Computed values

Formula	Method	Remark	Result
non-crystalline Y-Si-B-Al-O (cation ratio Y:Si:B:Al = 35:30:20:15)	r²SCAN+rVV10	a learned potential made the glass	harmonic heat capacity (100 K) 0.231 J/(g K); harmonic heat capacity (150 K) 0.353 J/(g K); harmonic heat capacity (200 K) 0.451 J/(g K); harmonic heat capacity (250 K) 0.530 J/(g K); harmonic heat capacity (300 K) 0.594 J/(g K); harmonic heat capacity (400 K) 0.687 J/(g K)
amorphous Si89Al11 oxynitride with 39% N	r²SCAN+rVV10	a learned potential made the glass	harmonic heat capacity (500 K) 0.968 J/(g K); harmonic heat capacity (600 K) 1.04 J/(g K)